Simulation summary

We ran r2SCAN+rVV10 on P-6m2 TaN(10-10) grown on Pnma GaO₂H(100) (remark: this method failed a lab check: work of separation) and found that its work per unit area to separate the interface into two free surfaces is 1.17 J m⁻².

We ran r²SCAN on Ru₄NdSb₁₂ (Im-3) and found that its Sb 5p orbital occupancy per atom is 3.2 and its band center ε_5p − E_F of occupied Sb states is -2.81 eV.